Calculated properties

In2Pb2Se5 (P-3m1) / r²SCAN+rVV10 / cell volume V (9 atoms): 242.9 Å³ / volume per atom: 26.99 Å³
AlGaIrRh (F-43m) / DFT-r2SCAN / cell volume V (Z = 4): 215.8 Å³
Cd3ZnSe2S2 (Pmm2) / DFT-PBEsol / cell volume V: 199.0 Å³ / number of atoms in the cell: 8
SrYZn2Si2 (P-3m1) / MACE-MPA-0 (machine-learned potential) / cell volume V (6 atoms): 130.4 Å³
AgPt5Si (P4/mmm) / PET-OMat-S (machine-learned potential) / cell volume V (7 atoms): 111.8 Å³
wolframite-type magnesium molybdate (P2/c) / DFT-HSE06 / cell volume V: 130.2 Å³ / number of atoms in the cell: 12
hexagonal Na3P (P63/mmc) / DFT-r2SCAN / cell volume V: 185.7 Å³ / number of atoms in the cell: 8
In5NP3As (Imm2) / PET-OMAD-S (machine-learned potential) / cell volume V: 471.6 Å³ / number of formula units Z: 2 / volume per atom: 23.58 Å³
Ba2Na10O7 (Cm) / DFT-r2SCAN / cell volume V (Z = 2): 627.0 Å³
NiCo2Si6 (P-3m1) / DFT-PBE / cell volume V: 116.4 Å³ / number of formula units Z: 1
Nb3Pd (Pm-3n) / DFT-r2SCAN / cell volume V: 138.4 Å³ / number of atoms in the cell: 8 / volume per atom: 17.29 Å³
BiBa2I (R-3m) / DFT-HSE06 / cell volume V (hexagonal axes, Z = 3): 571.2 Å³
TiZrO4 (P21) / DFT (LDA) / cell volume V: 123.4 Å³ / number of formula units Z: 2
HgCd3S2Te2 (R3m) / Stillinger-Weber (force field) / cell volume V (hexagonal axes): 697.6 Å³ / number of atoms in the cell: 24
UPbAgCl6 (P-3) / r²SCAN+rVV10 / cell volume V: 427.5 Å³ / number of atoms in the cell: 18 / volume per atom: 23.75 Å³
Cd2STe (P3m1) / DFT-PBE / cell volume V: 123.7 Å³ / number of atoms in the cell: 4